Computed values

Crystal  Space group  Functional  Result
hexagonal In₂W₃Mo₃S₆  P-6, hexagonal  r²SCAN+rVV10  unit-cell volume (14 atoms) 281.3 Å³
monoclinic Cu₂Ga₂STe₃  C2, monoclinic  PET-OMat-S+D3(BJ) (machine-learned potential)  unit cell volume 392.6 Å³; number of atoms in the cell 16
orthorhombic SiC  Cmmm, orthorhombic  GFN1-xTB (tight binding)  unit cell volume (8 atoms) 122.6 Å³
rhombohedral PdPt₃Se₈  R-3, rhombohedral  GFN1-xTB (tight binding)  unit cell volume (hexagonal axes, 36 atoms) 713.8 Å³